Calculated properties

* tetragonal IrCu<sub>3</sub>(100) surface in P4/nmm, No. 129, 4.0 Å thick: PET-OMat-S (machine-learned potential) surface energy 2.02 J m-2
* trigonal Nd<sub>2</sub>O<sub>3</sub>(0001) surface in P-3m1, No. 164: r2SCAN meta-GGA surface energy 0.95 J m-2